First-principles data

According to PBEsol, NaUN4 in No. 166 has a unit cell volume (hexagonal axes, 18 atoms) of 232.7 Å³.